Computed values

1. tetragonal Rh3H8 [I4/mmm, No. 139]: r2SCAN meta-GGA unit cell volume 294.4 Å³, number of formula units Z 4
2. AgSn2Sb [P4/mmm]: MACE-MPA-0 (machine-learned potential) unit cell volume (Z = 1) 109.0 Å³
3. VCrGeC [P63mc]: GGA-PBE unit cell volume (8 atoms) 92.40 Å³
4. orthorhombic La4AsTe3 [Cmmm, No. 65]: GGA-PBEsol unit cell volume 505.8 Å³, number of atoms in the cell 16